Computed values

We ran HSE06 on La₂Pd₃PtAgGa₃ (No. 8) and found that its theoretical band gap is 0.00 eV.